Simulation summary

Q: What does r2SCAN meta-GGA give for TbIrSi (space group Pnma)?
A: The elastic stiffness constant C11 is 261 GPa, the elastic stiffness constant C12 is 83.2 GPa, the elastic stiffness constant C13 is 127 GPa, the elastic stiffness constant C22 is 257 GPa, the elastic stiffness constant C23 is 125 GPa and the elastic stiffness constant C33 is 178 GPa.

Q: What does r2SCAN meta-GGA give for C1 Co2 Mn1 Sc1 (space group P4/mmm)?
A: The elastic stiffness constant C11 is 278 GPa, the elastic stiffness constant C12 is 87.3 GPa, the elastic stiffness constant C13 is 35.9 GPa, the elastic stiffness constant C33 is 330 GPa, the elastic stiffness constant C44 is 49.1 GPa and the elastic stiffness constant C66 is 91.1 GPa.